First-principles data

AgC4N3 (Ima2) was studied in r2SCAN+rVV10 and r2SCAN (remark: signs depend on the cell's orientation), where its e15 equals 0.42 C m⁻², its e24 equals -0.02 C m⁻², its e31 equals 0.53 C m⁻², its e32 equals 0.02 C m⁻² and its e33 equals 0.32 C m⁻².

Within r²SCAN, the Ta-Pt-Al compound TaPtAl (F-43m) (remark: signs depend on the cell's orientation) is found to have an e14 of 0.35 C m⁻².

Within r²SCAN, NaPO3NH3 (P63) (remark: signs depend on the cell's orientation) is found to have an e14 of -0.01 C m⁻², an e15 of 0.33 C m⁻², an e31 of 0.28 C m⁻² and an e33 of 0.43 C m⁻².

ordered ZnTe0.8Se0.2 (P3m1) was studied in r2SCAN+rVV10 and r2SCAN (remark: signs depend on the cell's orientation), where its e15 equals -0.01 C m⁻², its e22 equals -0.06 C m⁻², its e31 equals 0.00 C m⁻² and its e33 equals -0.04 C m⁻².

Within r²SCAN, calcium yttrium sulfide (CaY4S7) (Cm) (remark: signs depend on the cell's orientation) is found to have an e11 of -0.28 C m⁻², an e12 of 0.04 C m⁻², an e13 of -0.13 C m⁻², an e15 of -0.65 C m⁻², an e24 of -0.02 C m⁻² and an e26 of 0.01 C m⁻².

magnesium niobium oxide (MgNb4O10) (P1) was studied in r²SCAN (remark: signs depend on the cell's orientation), where its e21 equals -0.28 C m⁻², its e22 equals -0.39 C m⁻², its e23 equals -0.66 C m⁻², its e24 equals 0.22 C m⁻², its e25 equals -0.09 C m⁻² and its e26 equals -0.01 C m⁻².

Within r²SCAN, Ge3(PO4)F3 (P1) (remark: signs depend on the cell's orientation) is found to have an e21 of 0.17 C m⁻², an e22 of -0.26 C m⁻², an e23 of 0.19 C m⁻², an e24 of 0.11 C m⁻², an e25 of 0.19 C m⁻² and an e26 of -0.35 C m⁻².

Cu2CdSiSe4 (I-42m) was studied in r²SCAN (remark: signs depend on the cell's orientation), where its e14 equals -0.18 C m⁻² and its e36 equals -0.07 C m⁻².

silver hafnium fluoride (Ag2HfF6) (P-62m) was studied in r²SCAN (remark: signs depend on the cell's orientation), where its e11 equals 0.31 C m⁻².

Within r²SCAN, half-Heusler TbPtSb (remark: signs depend on the cell's orientation) is found to have an e14 of 0.33 C m⁻².